Computed values

With r2SCAN+rVV10 shifted to the HSE06 gap, we obtain for C$_8$H$_{18}$Cl$_2$N$_2$O$_2$Zn [P-1] a refractive index at 589 nm (at 34° from a) of 1.60, a refractive index at 589 nm (at 51° from b) of 1.63 and a refractive index at 589 nm (at 43° from b) of 1.65.

With r2SCAN+rVV10 shifted to the HSE06 gap, we obtain for Bi$_2$Mg$_4$RbSb [P4/mmm] a refractive index at 589 nm (across c) of 3.72 and a refractive index at 589 nm (along c) of 3.96.